DFT results

tetragonal Ba₂MgAu in P4/mmm, No. 123
functional: DFT-r2SCAN
average Bader volume of Ba: 31.5 Å^3
average Bader volume of Mg: 44.0 Å^3
average Bader volume of Au: 38.8 Å^3

tetragonal MoIr in P4/mmm, No. 123
functional: DFT-r2SCAN
(ρλ)_max (worst transport axis): 8.94 ×10⁻¹⁶ Ω m²

tetragonal SrMg₂Ge₂ in I4/mmm, No. 139
functional: DFT-r2SCAN
real part of the relative permittivity at 633 nm: 6.2
imaginary permittivity ε″ at 633 nm: 18

Cr4B in Cmcm
functional: DFT-r2SCAN
largest local moment: 2.42 Bohr magnetons
saturation magnetisation μ_0M_s: 0.00 T
absolute spin polarisation at the Fermi level: 0.00 %